According to hybrid DFT (HSE06), InCrBr6 [C2] has a theoretical layer band gap of 3.40 eV.